SrInClBr2 in P21/m / r2SCAN / cell volume V: 345.2 Å³ / number of atoms in the cell: 10
LaCoO2S in Pmm2, No. 25 / PBEsol / unit cell volume: 72.81 Å³ / number of atoms in the cell: 5